Simulation summary

According to hybrid DFT (HSE06), the (100) surface of BaTe3 (P-421m) (ending in Te over BaTe, from the bulk band edges) has a surface ionization potential (IP) of 5.67 eV.
At the DFT (r2SCAN) level, Y<sub>6</sub>CO<sub>5</sub> (C2/m, #12) shows a Fermi-level DOS projected onto Y 4d orbitals (per eV per Y atom) of 0.46, a Fermi-level DOS projected onto C 2p orbitals (per eV per C atom) of 0.064 and a Fermi-level DOS projected onto O 2p orbitals (per eV per O atom) of 0.052.
According to PET-OMAD-S (machine-learned potential), RbCaSbI6 (P312) (-0.75% biaxial strain in the (0001) plane) (remark: without LO-TO splitting) has a highest Γ-point phonon frequency of 187 cm-1.
At the r²SCAN+rVV10 level, ordered CdTe<sub>0.2</sub>S<sub>0.8</sub> (I-4m2, #119) shows a m<sub>e</sub>* in the ab plane of 0.14 m₀ and a m<sub>e</sub>* along c of 0.14 m₀.
At the DFT (r2SCAN) level, LiCe<sub>2</sub>AgO<sub>2</sub>Te<sub>2</sub> (P-4m2, #115) shows an energy above hull (E<sub>hull</sub>) of 4 meV atom⁻¹, a crystal binding energy relative to isolated atoms of 5.07 eV atom⁻¹, a density of 6.57 g/cc and a heat of formation with spin-orbit effects included of -2.242 eV atom⁻¹.
According to DFT (r2SCAN), Ag2BiPuSe4 (P2/m) has an average net Bader charge per Ag atom of 0.41 e, an average net Bader charge per Bi atom of 1.13 e, an average net Bader charge per Pu atom of 1.72 e and an average net Bader charge per Se atom of -0.92 e.
According to DFT (r2SCAN), Sr3WO5Cl2 (Cmcm) has an energy above hull (E<sub>hull</sub>) of 0.0 meV atom⁻¹, a crystal binding energy relative to isolated atoms of 5.69 eV atom⁻¹, a density of 4.88 g/cc and a heat of formation with spin-orbit effects included of -2.947 eV atom⁻¹.
According to r²SCAN with HSE06 band edges, the Cl_{O} defect in KZn2(BO3)Cl2 (R32, #155) (in the growth that favours it most) has a formation energy (E<sub>F</sub> = E<sub>g</sub>/2) of 1.62 eV.
According to r²SCAN+rVV10, KPt<sub>2</sub>Se<sub>3</sub> (potassium platinum selenide) (R-3m, #166) has an electron effective mass of 0.37 m₀.
According to DFT (r2SCAN), baddeleyite-type TiO2 (P21/c) has a phonon cutoff frequency of 847 cm-1, a zone-center wavenumber ν<sub>LO</sub> of the highest longitudinal mode of 847 cm-1, a mean vibrational frequency of 416 cm-1, a Debye temperature from the mean lattice vibrational frequency of 799 K, a maximum phonon gap of 0 cm-1 and a phonon zero-point energy E<sub>ZP</sub> of 77.5 meV atom⁻¹. Experimentally, TiO2 (phase not stated) has a Debye temperature of 760 K (limit as T approaches 0 K).
At the DFT (r2SCAN) level, HoIn<sub>3</sub> intermetallic (Pm-3m, #221) shows a real part of the dielectric function at 633 nm of -15 and an imaginary dielectric function ε<sub>2</sub>(633 nm) of 33.
According to DFT (r2SCAN), Tb3GaO6 (Cmc21) (at 300 K) has a phonon thermal conductivity (κ<sub>ph</sub>) of 5.8 W/m-K, a lattice thermal conductivity κ<sub>pure</sub> of isotopically pure material of 5.8 W/m-K, a κ<sub>lat</sub> (grain size 100 nm) of 3.4 W/m-K, a phononic thermal diffusivity of 2.3 mm²/s, a heat capacity at constant volume (C<sub>v</sub>) of 2.46 MJ/(m³ K) and an anharmonic phonon line width in % of frequency (heat-capacity-weighted average) of 1.9.
At the DFT (r2SCAN) level, CsRb2Na3Bi2 (R-3m) (remark: without LO-TO splitting) shows a highest Γ-point phonon frequency of 238 cm-1.
At the r²SCAN+U level, NiSi(BO<sub>3</sub>)<sub>2</sub> (R-3, #148) shows a heat capacity per unit mass at constant volume and 298 K of 0.680 J/g·K.
According to hybrid DFT (HSE06), the (011) surface of C6H4CuN5 (P-1) (ending in half a plane of H over H, from the bulk band edges) has a surface electron affinity (EA) of 1.81 eV.
At the PET-OMat-S (machine-learned potential) level, ordered HgSe<sub>0.5</sub>Te<sub>0.5</sub> (Pmc2<sub>1</sub>, #26) shows a formation energy from the elements of -0.17 eV atom⁻¹.
According to HSE06+BSE, ZnO2 (Pa-3) has a binding energy E<sub>bind</sub> of the lowest momentum-direct exciton of 1.100 eV, a first bright exciton energy E<sub>X</sub> of 3.496 eV and a 589 nm refractive index with excitonic contributions included of 1.912.
According to DFT (r2SCAN), V<sub>5</sub>Co intermetallic (Cmmm, #65) has a 3d-projected electron count per V site in the occupied bands of 4.0, an occupied V 3d band center relative to the Fermi level of -1.56 eV, a 3d-projected electron count per Co site in the occupied bands of 7.8 and an occupied Co 3d band center relative to the Fermi level of -2.56 eV.
According to HSE06 + SOC, electrons in Ba2Ca2BiPO (I4mm) has a max. power factor/τ (T = 300 K) of 2.7 ×10¹⁰ W/(m K² s), a max. power factor/τ (T = 600 K) of 7.2 ×10¹⁰ W/(m K² s) and a max. power factor/τ (T = 900 K) of 12 ×10¹⁰ W/(m K² s).
At the r²SCAN with HSE06 band edges level, a ReSi/Ge (110) Schottky junction shows a Schottky barrier to the conduction band of 0.543 eV and a Schottky barrier to the valence band of 0.110 eV.
At the DFT (r2SCAN) level, Zr3PtO (Cmcm) shows a 4d-projected electron count per Zr site in the occupied bands of 2.9, an occupied Zr 4d band center relative to the Fermi level of -2.45 eV, a 5d-projected electron count per Pt site in the occupied bands of 8.8, an occupied Pt 5d band center relative to the Fermi level of -4.27 eV, a 2p-projected electron count per O site in the occupied bands of 4.9 and an occupied O 2p band center relative to the Fermi level of -7.19 eV.
According to r²SCAN+rVV10, tetragonal RbK2CdBr5 (I4/mcm, #140) has a K quadrupolar coupling constant C<sub>Q</sub> (absolute value) of 2.36 MHz, a position of the highest-frequency peak in the potassium NQR spectrum of 1.19 MHz, a Cd-site V<sub>zz</sub> of -3.78 ×10²¹ V/m² and a η<sub>Q</sub>(Cd) of 0.00.
At the DFT (r2SCAN) level, the (11-1) surface of Hg2MoO4 (C2/c) shows a specific surface energy of 0.37 J/m².
According to DFT-PBEsol, LiScAlBiO<sub>6</sub> (R3, #146) has a one-third of the trace of the high-frequency dielectric tensor of 5.274 and a mean long-wavelength refractive index of 2.297.
At the r²SCAN+rVV10 level, CsCeP<sub>2</sub>S<sub>6</sub> (P2<sub>1</sub>/c, #14) shows a crystal binding energy relative to isolated atoms of 4.25 eV atom⁻¹ and a density of 3.38 g/cc.
According to r²SCAN+rVV10, SnSbSe2Br (P21/m) has a 5s-projected electron count per Sn site in the occupied bands of 1.9, an occupied Sn 5s band center relative to the valence band maximum of -5.49 eV, a 5p-projected electron count per Sn site in the occupied bands of 1.7, a 5s-projected electron count per Sb site in the occupied bands of 1.9, an occupied Sb 5s band center relative to the valence band maximum of -8.66 eV and a 5p-projected electron count per Sb site in the occupied bands of 2.4.
At the DFT (r2SCAN) level, CuNi<sub>5</sub>Se<sub>8</sub> (copper nickel selenide) (F-43m, #216) shows a shortest Ni–Se bond length of 2.32 Å and a shortest Cu–Se bond length of 2.35 Å.
According to DFT (r2SCAN), CrPd<sub>3</sub>Cu<sub>2</sub> intermetallic (Cmmm, #65) has a worst-axis resistivity scaling figure of merit ρ<sub>0</sub> × λ of 21.5 ×10⁻¹⁶ Ω m².
At the DFT (r2SCAN) level, SrNi<sub>3</sub>Ge<sub>2</sub> (strontium nickel germanide) (P6<sub>3</sub>/mmc, #194) shows an electron–phonon coupling constant λ of 0.25, a share of the total EPC constant due to the three lowest-frequency phonon branches of 23 %, a superconducting critical temperature T<sub>c</sub> of 0.00 K, a superconducting Tc from anisotropic theory of 0.00 K, an electronic heat capacity coefficient renormalised by electron-phonon coupling of 7.6 mJ/(K² mol of formula units) and a DOS at E<sub>F</sub> summed over both spin channels of 0.43 per eV per atom.
At the EAM (force field) level, Ta<sub>5</sub>W<sub>3</sub> intermetallic (P4/mmm, #123) shows an average volume per atom of 17.1 Å3/atom.
According to r²SCAN+rVV10, the (110) surface of rock-salt SrTe (Fm-3m) (ending in half a plane of SrTe over SrTe) has an azimuthally averaged tensile surface stress of 0.4 N/m.
At the r²SCAN+U+rVV10 shifted to the HSE06 gap level, Cs<sub>2</sub>CrVBr<sub>6</sub> (cesium chromium vanadium bromide) (C2/m, #12) shows a refractive index in the long-wavelength limit of 1.82, an ε<sub>∞</sub> of 3.30, a refractive index at a wavelength of 589 nm of 1.85, a static electronic birefringence of 0.041, a refractive-index anisotropy at 589 nm of 0.044 and a V-number of 30.